Calculated properties

Calculations on SrWO4 [P4/nbm] with HSE06 yield a theoretical band gap of 5.36 eV.

Calculations on rhombohedral UHTeBr [R3m] with HSE06 yield a theoretical band gap of 0.83 eV.